First-principles data

Au7Bi2 [R-3m] | r2SCAN | Au 5d projected DOS at the Fermi level (states/eV per Au atom) 0.043 | Bi 6s projected DOS at the Fermi level (states/eV per Bi atom) 0.007 | Bi 6p projected DOS at the Fermi level (states/eV per Bi atom) 0.35
Ba2ZnGa4Ge3 [P-4m2] | r2SCAN | Ba 5d projected DOS at the Fermi level (states/eV per Ba atom) 0.22 | Zn 3d projected DOS at the Fermi level (states/eV per Zn atom) 0.008 | Ga 4s projected DOS at the Fermi level (states/eV per Ga atom) 0.086 | Ga 4p projected DOS at the Fermi level (states/eV per Ga atom) 0.24 | Ge 4s projected DOS at the Fermi level (states/eV per Ge atom) 0.058 | Ge 4p projected DOS at the Fermi level (states/eV per Ge atom) 0.16
Zr2S3 [P2_1/m] | r2SCAN | Zr 4d projected DOS at the Fermi level (states/eV per Zr atom) 0.39 | S 3p projected DOS at the Fermi level (states/eV per S atom) 0.040
La3CuIn3Ge2 [P-62m] | r2SCAN | Ge 4p projected DOS at the Fermi level (states/eV per Ge atom) 0.40